First-principles data

crystal & space group & theory & result \\
\hline
IrNiCoCu & P3m1, No. 156 & r²SCAN & unit cell volume (Z = 1) 48.66 Å³ \\
Sr2YScAg2S2Se4 & C2/m & PET-OMat-S (machine-learned potential) & unit cell volume (Z = 2) 578.0 Å³ \\
body-centered cubic niobium & - & AM05 & unit cell volume (2 atoms) 34.78 Å³ \\
Zn3STeSe & Cc & Stillinger-Weber (force field) & unit cell volume (24 atoms) 569.6 Å³ \\
CdIn2GeAs4 & I-42m & SG4 & unit cell volume 424.3 Å³; number of atoms in the cell 16; volume per atom 26.52 Å³ \\
Ti$_{2}$CrN & R3m, No. 160 & optPBE-vdW & unit cell volume (hexagonal axes, 12 atoms) 152.3 Å³; volume per atom 12.69 Å³ \\
TlAlSe2 & I4/mcm & r²SCAN & unit cell volume 425.7 Å³; number of atoms in the cell 16 \\
Na$_{3}$CuF$_{4}$ & Cm, No. 8 & r²SCAN+rVV10 & unit cell volume 401.9 Å³; number of atoms in the cell 32 \\